{"compound": "calcium zinc oxysulfide", "space_group": "#186", "method": "DFT-PBEsol", "volume of the conventional unit cell (Z = 2) [Å³]": 135.8}
{"compound": "KLaZr2O6", "space_group": "P4/mmm", "method": "DFT-PBE", "unit-cell volume (Z = 1) [Å³]": 144.3}